First-principles data

Q: What does r2SCAN+rVV10 with HSE06 band edges give for Pbca HfO2(010) on Pnma Ca2Ge(001)?
A: The valence band offset of the film with respect to the substrate is -4.86 eV and the conduction band offset of the film with respect to the substrate is 0.45 eV.